Computed values

formula & space group & method & result \\
\hline
trigonal CrTeCl & P3m1, No. 156 & r²SCAN+rVV10 & m_e* (DOS) 4.3 m_e; electron effective density of states (Nc) at 300 K 2.2e+20 per cm³; spacing of the two lowest conduction bands in the spin channel of the CBM 0.07 eV; effective mass of holes 0.82 m_e; valence-band density-of-states effective mass 1.8 m_e; effective valence band density of states (300 K) 5.9e+19 per cm³ \\
tetragonal BaMgPdSn2 & I-4m2, No. 119 & r2SCAN meta-GGA & Sn 5p electron count per atom (filled states) 3.5; barycentre of the filled part of the Sn 5p band referenced to the Fermi energy -2.06 eV \\
Os (0001) on a zircon-structured ZrSiO4 (101) substrate & - & r²SCAN+rVV10 & vertical distance across the interface 2.28 Å \\
monoclinic TaTe3 & P21/m, No. 11 & r²SCAN+rVV10 & Ta 5d PDOS at E_F (states/eV/Ta atom) 0.40; Te 5s PDOS at E_F (states/eV/Te atom) 0.005; Te 5p PDOS at E_F (states/eV/Te atom) 0.096 \\